Computed values

Calculations on CoFe₆ in #166 (same cell size and shape as CoCu₆) with vdW-DF2 yield a density of states within about 0.2 eV of the Fermi level of 1.630 states/eV per atom, a spin polarisation near the Fermi level of 19.64 % and a largest spin moment on one atom of 1.636 μB.